Simulation summary

formula  space group  case  theory  result
Mg₂Ga₂Te₅  P-3m1, #164  -  a learned potential, harmonic, on a structure that the potential relaxed and DFT didn't  ratio of the lowest phonon gap's upper edge to its lower (1 if there is no gap) by a learned potential 1.06; zero-point energy by a learned potential 25.2 meV per atom; vibrational entropy at 298 K by a learned potential 361.8 J/(mol K)
Cu₈In₆RhSnO₁₆  R-3m, #166  temperature: 300  PET-OMAD, anharmonic (SCPH), at 300 K, on a structure that the potential relaxed and DFT didn't  volume at 300 K by SCPH in a learned potential 13.52 Å³ per atom; vibrational entropy at 300 K by SCPH in a learned potential 794 J/(mol K)
La4CoZn2  P21/m  -  r²SCAN  energy above hull 67 meV/atom; cohesive energy 3.49 eV/atom; states at Fermi level 0.83 per eV per atom; unenhanced Sommerfeld coefficient 13.65 mJ/(mol K²); density 6.45 g/cm³
SbTeSe₄  P2/m, #10  -  r2SCAN+rVV10, harmonic, at constant volume  harmonic heat capacity at 298 K by r2SCAN 145.2 J/(mol K)
Cu4Au2Al  Cmmm  -  r²SCAN  energy above hull 63 meV/atom; cohesive energy 3.81 eV/atom; states at Fermi level 0.34 per eV per atom; unenhanced Sommerfeld coefficient 5.53 mJ/(mol K²); density 11.3 g/cm³; formation energy with spin-orbit coupling -0.106 eV/atom
ZnGa₆Al  Amm2, #38  -  r²SCAN  energy above hull 84 meV/atom; cohesive energy 2.68 eV/atom; states at Fermi level 0.30 per eV per atom; unenhanced Sommerfeld coefficient 5.68 mJ/(mol K²); density 6.04 g/cm³
Zr₄FeNiAs₂  Pm, #6  -  PBEsol+DMFT  electronic heat capacity coefficient γ 16.784 mJ/(mol K²)
MgSnSb₂  I-42d, #122  -  GGA-PBEsol  lowest optical phonon at the zone centre (negative if imaginary) 35.83 cm⁻¹; mean linear thermal expansion coefficient at 300 K 1.818 10⁻⁶/K; mean Grüneisen parameter at 300 K 0.187; heat capacity at constant pressure at 300 K 95.20 J/(mol K); entropy at 298.15 K 166.68 J/(mol K)
RbNaHg₂Sb₂  P-3m1, #164  -  r2SCAN+rVV10  energy above hull 9 meV/atom; cohesive energy 1.90 eV/atom; states at Fermi level 0.05 per eV per atom; unenhanced Sommerfeld coefficient 0.66 mJ/(mol K²); density 6.68 g/cm³; formation energy with spin-orbit coupling -0.415 eV/atom
RuWMoO8  Cm  -0.75% biaxial strain in the (100) plane  PBEsol+DMFT  electronic heat capacity coefficient γ 8.92 mJ/(mol K²)
Ti₅CrRu₆  Immm, #71  -  r²SCAN  energy above hull 26 meV/atom; cohesive energy 6.06 eV/atom; states at Fermi level 0.35 per eV per atom; unenhanced Sommerfeld coefficient 9.8 mJ/(mol K²); density 8.72 g/cm³
GdTi₆Sn₄  R-3m, #166  -  r²SCAN  energy above hull 0.0 meV/atom; cohesive energy 4.60 eV/atom; states at Fermi level 0.58 per eV per atom; unenhanced Sommerfeld coefficient 15.0 mJ/(mol K²); density 6.82 g/cm³
Nb3V8Au  P3m1  -  r²SCAN  energy above hull 73 meV/atom; cohesive energy 5.02 eV/atom; states at Fermi level 1.01 per eV per atom; unenhanced Sommerfeld coefficient 28.6 mJ/(mol K²); density 8.18 g/cm³; formation energy with spin-orbit coupling -0.021 eV/atom
Ba₂Cu₂GaF₁₂  P-1, #2  -  r²SCAN  isochoric heat capacity (50 K) 80 J/(mol K); isochoric heat capacity (100 K) 190 J/(mol K); isochoric heat capacity (200 K) 314 J/(mol K); isochoric heat capacity (298 K) 366 J/(mol K); isochoric heat capacity (600 K) 408 J/(mol K); isochoric heat capacity (1000 K) 418 J/(mol K)
Sr₂Pd₄AuGa₃  P-4m2, #115  -  r²SCAN  energy above hull 99 meV/atom; cohesive energy 3.90 eV/atom; states at Fermi level 0.46 per eV per atom; unenhanced Sommerfeld coefficient 10.9 mJ/(mol K²); density 8.25 g/cm³; formation energy with spin-orbit coupling -0.701 eV/atom
V2Co2GaSb  I-42d  -  r²SCAN  vibrational entropy (50 K) 8.4 J/(mol K); vibrational entropy (100 K) 39.0 J/(mol K); vibrational entropy (200 K) 107.4 J/(mol K); vibrational entropy (298 K) 158.4 J/(mol K); vibrational entropy (600 K) 257.4 J/(mol K); vibrational entropy (1000 K) 333.0 J/(mol K)